First-principles data

Compound	Symmetry	Theory	Remark	Result
InMg2SbO6	R3	r2SCAN meta-GGA	signs depend on the cell's orientation	piezoelectric coefficient e11 -0.24 C/m²; piezoelectric coefficient e14 0.04 C/m²; piezoelectric coefficient e15 0.14 C/m²; piezoelectric coefficient e22 0.13 C/m²; piezoelectric coefficient e31 -0.30 C/m²; piezoelectric coefficient e33 -0.41 C/m²
Au2PdSr5	I4/mcm	r2SCAN meta-GGA	-	bare Drude plasma energy 2.29 eV; lowest of the three principal unscreened plasma energies 2.15 eV; LSPR quality factor −ε′/ε″ (λ = 633 nm) 0.96; solar-weighted absorptance of an optically thick sample 38 %; VLT (10 nm film) 49 %